Formula, Space group, Method, Result
In4TeSe2S, P3m1, PET-MAD-S 1.6+D3(BJ) (machine-learned potential), conventional cell volume 238.6 Å³; number of atoms in the cell 8; volume per atom 29.82 Å³
MgYIr₂In₂, P3̄m1, DFT (r2SCAN), conventional cell volume (6 atoms) 118.8 Å³
Sc₃AsO₆, P2₁/m, r2SCAN+rVV10, unit-cell volume (20 atoms) 274.2 Å³
HfPd5, Cmmm, DFT-PBEsol, volume of the conventional unit cell 182.7 Å³; number of atoms in the cell 12
KNa₂Bi, Fm3̄m, SCAN, cell volume V (Z = 4) 483.7 Å³
Mn3AgO4, R-3c, PBE+U, "conventional cell volume (hexagonal axes, Z = 6) 573.6 Å³"
SnSiO4, Pnma, r2SCAN+rVV10, volume of the unit cell 283.4 Å³; number of formula units Z 4; volume per atom 11.81 Å³
Hg7Sn, Fm-3m, hybrid DFT (HSE06), volume of the unit cell 815.9 Å³; number of formula units Z 4; volume per atom 25.50 Å³